Computed values

compound	symmetry	case	theory	energy change upon CO adsorption on a metal or metalloid ion [eV]
(001) Mn35Sb2O40 surface	P-1, triclinic	on: cation	r²SCAN+U	-0.31